Simulation summary

Within r2SCAN and PBEsol+U, CoGa<sub>2</sub>Se<sub>4</sub> [No. 82] is found to have a highest electromechanical coupling k² in the thickness-shear mode of 0.3 %, a max. e31,f (clamped film) of 0.11 C/m² and an energy harvesting figure of merit in the optimum orientation of 0.13 GPa.